DFT results

| Compound | Space group | Theory | Result |
|---|---|---|---|
| InRhLa2 | Cmcm, #63 | DFT (r2SCAN) | Vzz(In) -15.6 ×10²¹ V/m²; (Vxx − Vyy)/Vzz at the In site 0.19; unsigned quadrupole coupling constant (QCC) of In 291 MHz; In NQR frequency ν_NQR (highest line) 48.4 MHz |
| Pt4PdTe8 | R-3m, #166 | r2SCAN+rVV10 | Vzz(Pd) 1.81 ×10²¹ V/m²; (Vxx − Vyy)/Vzz at the Pd site 0.00; unsigned quadrupole coupling constant (QCC) of Pd 28.9 MHz; Pd NQR frequency ν_NQR (highest line) 8.68 MHz |
| C10H10Br2Cl4CuN2 | P-1, #2 | r2SCAN+rVV10 | Vzz(Cu) -12.2 ×10²¹ V/m²; (Vxx − Vyy)/Vzz at the Cu site 0.12; unsigned quadrupole coupling constant (QCC) of Cu 65.1 MHz; Cu NQR frequency ν_NQR (highest line) 32.6 MHz |
| Zn4Rh3Mg | P4/mmm, #123 | DFT (r2SCAN) | Vzz(Mg) 0.25 ×10²¹ V/m²; (Vxx − Vyy)/Vzz at the Mg site 0.00; unsigned quadrupole coupling constant (QCC) of Mg 1.19 MHz; Mg NQR frequency ν_NQR (highest line) 0.357 MHz; Vzz(Zn) -2.45 ×10²¹ V/m²; (Vxx − Vyy)/Vzz at the Zn site 0.82 |
| SnZn2SiN4 | I-4, #82 | DFT (r2SCAN) | Vzz(Sn) -4.25 ×10²¹ V/m²; (Vxx − Vyy)/Vzz at the Sn site 0.00; Vzz(Si) -0.057 ×10²¹ V/m²; (Vxx − Vyy)/Vzz at the Si site 0.00; Vzz(N) 2.49 ×10²¹ V/m²; (Vxx − Vyy)/Vzz at the N site 0.66 |
| Rh2Zr2La | I4/mmm, #139 | DFT (r2SCAN) | Vzz(La) 6.34 ×10²¹ V/m²; (Vxx − Vyy)/Vzz at the La site 0.00; unsigned quadrupole coupling constant (QCC) of La 31.6 MHz; La NQR frequency ν_NQR (highest line) 6.76 MHz; Vzz(Zr) 9.52 ×10²¹ V/m²; (Vxx − Vyy)/Vzz at the Zr site 0.00 |
| RbFr2AsI6 | Fm-3m, #225 | r2SCAN+rVV10 | Vzz(Fr) 0.00 ×10²¹ V/m²; Vzz(Rb) 0.00 ×10²¹ V/m²; Vzz(As) 0.00 ×10²¹ V/m²; Vzz(I) 44.8 ×10²¹ V/m²; (Vxx − Vyy)/Vzz at the I site 0.00; unsigned quadrupole coupling constant (QCC) of I 746 MHz |
| LuIr3B2 | P6/mmm | DFT (r2SCAN) | Vzz(Lu) 10.6 ×10²¹ V/m²; (Vxx − Vyy)/Vzz at the Lu site 0.00; unsigned quadrupole coupling constant (QCC) of Lu 897 MHz; Lu NQR frequency ν_NQR (highest line) 192 MHz; (Vxx − Vyy)/Vzz at the B site 0.00 |